Simulation summary

## L12 TiCo3 (Pm-3m), transition: Curie
r²SCAN linear response, Monte Carlo results
Curie point from linear-response theory: 892 K